| Formula | Symmetry | System | Method | Result |
|---|---|---|---|---|
| CrCu$_{3}$ | Pmmn, no. 59 | - | PBEsol+DMFT | maximum dynamically screened moment of a d shell in the paramagnetic state 3.959 μ_B; max. d-shell μ$_{inst}$ 4.099 μ_B |
| BaCu$_{2}$V$_{2}$O$_{8}$ | I$\bar{4}$2d, no. 122 | T/K = 300 | r²SCAN | lattice thermal conductivity κ$_{L}$ of an individual 100 nm crystallite along the a axis 1.1 W m⁻¹ K⁻¹; lattice thermal conductivity along the b axis within a single 100 nm grain 1.1 W m⁻¹ K⁻¹; c-axis κ$_{ph}$ within one 100 nm crystallite 2.2 W m⁻¹ K⁻¹ |
| KPb2IrO6 | Pnnm | - | r²SCAN | DOS at the Fermi level (SOC included) 0.22 per eV per atom |
| Pd$_{3}$Au$_{4}$ | Immm, no. 71 | - | GGA-PBEsol | a-axis lattice constant 2.833 Å; b lattice parameter 3.947 Å; lattice constant c 19.86 Å; ρ 16.55 g/cm3; mean nearest-neighbour (NN) spacing 2.808 Å |